First-principles data

At the DFT (r2SCAN) level, tetragonal iron monoaluminide [#123] shows a Fe root mean square displacement (1D RMSD) at 298 K of 0.088 Å and an Al root mean square displacement (1D RMSD) at 298 K of 0.087 Å.

At the hybrid DFT (HSE06) level, an Os substitutional on In (OsIn) in glassy O-In-Ga-Zn (14.3 at.% In, 14.3 at.% Ga and 14.3 at.% Zn, balance O) (site average) (remark: this method failed its lab check; a learned potential made the glass) shows an effective Hubbard correlation energy U of the defect in the +2 charge state of 1.18 eV, an effective Hubbard correlation energy U of the defect in the +1 charge state of 1.02 eV and an effective Hubbard correlation energy U of the defect in the 0 charge state of 0.64 eV.

At the DFT (r2SCAN) level, cubic AlCu₂Y [#225] shows a G of 29 GPa and an elastic modulus of 78 GPa.

According to DFT (r2SCAN), rhombohedral PtAg₆F₁₂ [#148] has a formation energy of -1.4 eV/atom.